First-principles data

## CsFeO4Si [#216]
r2SCAN+U results
highest magnetic moment on any atom: 3.80 Bohr magnetons
spontaneous magnetization: 0.00 T
ferromagnetic stabilization energy relative to the lowest competing magnetic order: -19 meV per magnetic atom

## Mn3CoSb5 [Cmc21]
r2SCAN+rVV10 results
remark: the magnetic order is undecided
highest magnetic moment on any atom: 3.76 Bohr magnetons
spontaneous magnetization: 0.00 T
magnitude of the spin polarization at the Fermi level: 0.00 %
ferromagnetic stabilization energy relative to the lowest competing magnetic order: 0.0 meV per magnetic atom

## Y2Si [P-31m]
DFT (r2SCAN) results
remark: the magnetic order is undecided
highest magnetic moment on any atom: 0.26 Bohr magnetons
spontaneous magnetization: 0.04 T
magnitude of the spin polarization at the Fermi level: 17 %
ferromagnetic stabilization energy relative to the lowest competing magnetic order: 0.0 meV per magnetic atom

## In2Sn5V3 [#2]
DFT (r2SCAN) results
highest magnetic moment on any atom: 2.17 Bohr magnetons
spontaneous magnetization: 0.00 T
magnitude of the spin polarization at the Fermi level: 0.00 %

## CuSnV2 [#11]
DFT (r2SCAN) results
remark: the magnetic order is undecided
highest magnetic moment on any atom: 1.69 Bohr magnetons
spontaneous magnetization: 0.00 T
magnitude of the spin polarization at the Fermi level: 0.00 %

## FeMo5V6 [#71]
DFT (r2SCAN) results
highest magnetic moment on any atom: 2.17 Bohr magnetons
spontaneous magnetization: 0.03 T
magnitude of the spin polarization at the Fermi level: 12 %
ferromagnetic stabilization energy relative to the lowest competing magnetic order: 7 meV per magnetic atom

## AcCrS3 [Pnma]
hybrid DFT (HSE06) results
highest magnetic moment on any atom: 2.74 Bohr magnetons
spontaneous magnetization: 0.00 T
ferromagnetic stabilization energy relative to the lowest competing magnetic order: -41 meV per magnetic atom

## MnSbO3 [Pnma]
r2SCAN+U results
highest magnetic moment on any atom: 4.08 Bohr magnetons
spontaneous magnetization: 0.00 T
ferromagnetic stabilization energy relative to the lowest competing magnetic order: -11 meV per magnetic atom